First-principles data

Ni5O8 (C2/m) / r2SCAN+U / bandgap pressure coefficient α_P -4.3 meV/GPa / theoretical derivative of the band gap with respect to ln V 0.69 eV / theoretical volume deformation potential of the minimum direct band gap -0.96 eV / logarithmic volume derivative of the magnetic moment 0.05 / K 159 GPa